Calculated properties

hcp Ti | r²SCAN | imaginary part of the interband dielectric function at 0.5 eV: 31 | imaginary part of the interband dielectric function at 0.75 eV: 54 | imaginary part of the interband dielectric function at 1 eV: 36 | imaginary part of the interband dielectric function at 1.25 eV: 31 | imaginary part of the interband dielectric function at 1.5 eV: 31 | imaginary part of the interband dielectric function at 2 eV: 31
tetragonal ZrMgSc [P4/nmm] | r²SCAN | imaginary part of the interband dielectric function at 3 eV: 15 | imaginary part of the interband dielectric function at 5 eV: 5.0
tetragonal Cu4La5As4O4Cl2 [I4/mmm] | r²SCAN | imaginary part of the interband dielectric function at 0.5 eV: 8.6 | imaginary part of the interband dielectric function at 0.75 eV: 15 | imaginary part of the interband dielectric function at 1 eV: 5.5 | imaginary part of the interband dielectric function at 1.25 eV: 1.4 | imaginary part of the interband dielectric function at 1.5 eV: 2.5 | imaginary part of the interband dielectric function at 2 eV: 18
hexagonal AuAgCa2P2 [P-6m2] | r²SCAN | imaginary part of the interband dielectric function at 3 eV: 16 | imaginary part of the interband dielectric function at 5 eV: 7.4
tetragonal Al5Cr2Hf [I4/mmm] | r²SCAN | imaginary part of the interband dielectric function at 3 eV: 19 | imaginary part of the interband dielectric function at 5 eV: 11
orthorhombic In2Ag5Ca [Immm] | r²SCAN | imaginary part of the interband dielectric function at 3 eV: 6.0 | imaginary part of the interband dielectric function at 5 eV: 3.8
monoclinic In2LaSr [P21/m] | r²SCAN | imaginary part of the interband dielectric function at 3 eV: 7.2 | imaginary part of the interband dielectric function at 5 eV: 7.1
tetragonal SnSrSb [P4/nmm] | r²SCAN+rVV10 | imaginary part of the interband dielectric function at 0.5 eV: 3.9 | imaginary part of the interband dielectric function at 0.75 eV: 2.6 | imaginary part of the interband dielectric function at 1 eV: 3.8 | imaginary part of the interband dielectric function at 1.25 eV: 8.2 | imaginary part of the interband dielectric function at 1.5 eV: 13 | imaginary part of the interband dielectric function at 2 eV: 10
tetragonal IrNi4Y2Ge3 [P-4m2] | r²SCAN | imaginary part of the interband dielectric function at 0.5 eV: 78 | imaginary part of the interband dielectric function at 0.75 eV: 41 | imaginary part of the interband dielectric function at 1 eV: 29 | imaginary part of the interband dielectric function at 1.25 eV: 23 | imaginary part of the interband dielectric function at 1.5 eV: 21 | imaginary part of the interband dielectric function at 2 eV: 18
monoclinic Pt3Rh8 [C2/m] | r²SCAN | imaginary part of the interband dielectric function at 0.5 eV: 115 | imaginary part of the interband dielectric function at 0.75 eV: 71 | imaginary part of the interband dielectric function at 1 eV: 58 | imaginary part of the interband dielectric function at 1.25 eV: 49 | imaginary part of the interband dielectric function at 1.5 eV: 42 | imaginary part of the interband dielectric function at 2 eV: 28
tetragonal ordered IrGa0.25Al0.75 [P4/mmm] | r²SCAN | imaginary part of the interband dielectric function at 3 eV: 12 | imaginary part of the interband dielectric function at 5 eV: 8.0
tetragonal Zn11Ba [I41/amd] | r²SCAN | imaginary part of the interband dielectric function at 0.5 eV: 57 | imaginary part of the interband dielectric function at 0.75 eV: 59 | imaginary part of the interband dielectric function at 1 eV: 60 | imaginary part of the interband dielectric function at 1.25 eV: 57 | imaginary part of the interband dielectric function at 1.5 eV: 59 | imaginary part of the interband dielectric function at 2 eV: 41
orthorhombic Ra4PoI5 [Immm] | r²SCAN+rVV10 | imaginary part of the interband dielectric function at 3 eV: 0.15 | imaginary part of the interband dielectric function at 5 eV: 3.1
tetragonal GaMn3Cr2 [P4/mmm] | r²SCAN | imaginary part of the interband dielectric function at 0.5 eV: 56 | imaginary part of the interband dielectric function at 0.75 eV: 39 | imaginary part of the interband dielectric function at 1 eV: 23 | imaginary part of the interband dielectric function at 1.25 eV: 21 | imaginary part of the interband dielectric function at 1.5 eV: 20 | imaginary part of the interband dielectric function at 2 eV: 14
monoclinic ordered SrAu3In0.5Al0.5 [C2/m] | r²SCAN | imaginary part of the interband dielectric function at 0.5 eV: 83 | imaginary part of the interband dielectric function at 0.75 eV: 41 | imaginary part of the interband dielectric function at 1 eV: 33 | imaginary part of the interband dielectric function at 1.25 eV: 32 | imaginary part of the interband dielectric function at 1.5 eV: 20 | imaginary part of the interband dielectric function at 2 eV: 13
orthorhombic In2Hf [Pnma] | r²SCAN | imaginary part of the interband dielectric function at 3 eV: 23 | imaginary part of the interband dielectric function at 5 eV: 11
ScRuB2 [Pnma] | r²SCAN | imaginary part of the interband dielectric function at 0.5 eV: 53 | imaginary part of the interband dielectric function at 0.75 eV: 24 | imaginary part of the interband dielectric function at 1 eV: 16 | imaginary part of the interband dielectric function at 1.25 eV: 22 | imaginary part of the interband dielectric function at 1.5 eV: 27 | imaginary part of the interband dielectric function at 2 eV: 22
hexagonal RhLaAs [P-6m2] | r²SCAN | imaginary part of the interband dielectric function at 0.5 eV: 5.6 | imaginary part of the interband dielectric function at 0.75 eV: 32 | imaginary part of the interband dielectric function at 1 eV: 5.6 | imaginary part of the interband dielectric function at 1.25 eV: 23 | imaginary part of the interband dielectric function at 1.5 eV: 19 | imaginary part of the interband dielectric function at 2 eV: 18
tetragonal Zn2Cu4La [I4/mmm] | r²SCAN | imaginary part of the interband dielectric function at 3 eV: 13 | imaginary part of the interband dielectric function at 5 eV: 8.0
orthorhombic Al2Nb [Cmcm] | r²SCAN | imaginary part of the interband dielectric function at 3 eV: 13 | imaginary part of the interband dielectric function at 5 eV: 15
monoclinic Au4Mg2Sr3 [C2/m] | r²SCAN | imaginary part of the interband dielectric function at 3 eV: 3.7 | imaginary part of the interband dielectric function at 5 eV: 4.2
cubic TiAl3N4 [Pm-3m] | r²SCAN | imaginary part of the interband dielectric function at 0.5 eV: 0.43 | imaginary part of the interband dielectric function at 0.75 eV: 0.12 | imaginary part of the interband dielectric function at 1 eV: 0.05 | imaginary part of the interband dielectric function at 1.25 eV: 0.03 | imaginary part of the interband dielectric function at 1.5 eV: 0.01 | imaginary part of the interband dielectric function at 2 eV: 0.00
RhSnS4 [C2/m] | r²SCAN+rVV10 | imaginary part of the interband dielectric function at 0.5 eV: 25 | imaginary part of the interband dielectric function at 0.75 eV: 15 | imaginary part of the interband dielectric function at 1 eV: 9.2 | imaginary part of the interband dielectric function at 1.25 eV: 4.2 | imaginary part of the interband dielectric function at 1.5 eV: 2.9 | imaginary part of the interband dielectric function at 2 eV: 1.6
Ho5Tl3 [P63/mcm] | r²SCAN | imaginary part of the interband dielectric function at 3 eV: 8.2 | imaginary part of the interband dielectric function at 5 eV: 10
Ca2Ni2Si [Immm] | r²SCAN | imaginary part of the interband dielectric function at 3 eV: 8.5 | imaginary part of the interband dielectric function at 5 eV: 4.4
ScW2 [Fd-3m] | r²SCAN | imaginary part of the interband dielectric function at 0.5 eV: 99 | imaginary part of the interband dielectric function at 0.75 eV: 56 | imaginary part of the interband dielectric function at 1 eV: 35 | imaginary part of the interband dielectric function at 1.25 eV: 25 | imaginary part of the interband dielectric function at 1.5 eV: 20 | imaginary part of the interband dielectric function at 2 eV: 31
W3NiIr4 [I4/mmm] | r²SCAN | imaginary part of the interband dielectric function at 3 eV: 27 | imaginary part of the interband dielectric function at 5 eV: 13
hexagonal Ni3Fe [P-6m2] | r²SCAN | imaginary part of the interband dielectric function at 3 eV: 13 | imaginary part of the interband dielectric function at 5 eV: 5.3
hexagonal PdSc6Sb2 [P-62m] | r²SCAN | imaginary part of the interband dielectric function at 0.5 eV: 38 | imaginary part of the interband dielectric function at 0.75 eV: 33 | imaginary part of the interband dielectric function at 1 eV: 29 | imaginary part of the interband dielectric function at 1.25 eV: 28 | imaginary part of the interband dielectric function at 1.5 eV: 20 | imaginary part of the interband dielectric function at 2 eV: 11
tetragonal Ga3Ge [P4/mmm] | r²SCAN | imaginary part of the interband dielectric function at 3 eV: 6.3 | imaginary part of the interband dielectric function at 5 eV: 1.3
B2 RuSc [Pm-3m] | r²SCAN | imaginary part of the interband dielectric function at 3 eV: 11 | imaginary part of the interband dielectric function at 5 eV: 11
monoclinic NiSiAsP2 [Cm] | r²SCAN | imaginary part of the interband dielectric function at 3 eV: 14 | imaginary part of the interband dielectric function at 5 eV: 14